- AuCdSn in F-43m: r²SCAN ρ 10.10 g/cc, E_hull (compound itself excluded from the hull) -39 meV atom⁻¹, cohesive energy Ec 2.76 eV atom⁻¹, density of states at the Fermi energy 0.29 per eV per atom
- MoSnO4 in #52: HSE theoretical direct gap Eg^dir 1.99 eV